Formula  Space group  Method  Hf 5d partial density of states at the Fermi level per eV per Hf atom  Ni 3d partial density of states at the Fermi level per eV per Ni atom  Rh 4d partial density of states at the Fermi level per eV per Rh atom  Pd 4d partial density of states at the Fermi level per eV per Pd atom  Al 3p partial density of states at the Fermi level per eV per Al atom
Hf3NiRhPdAl3  P-6  r²SCAN  0.42  0.21  0.24  0.12  0.18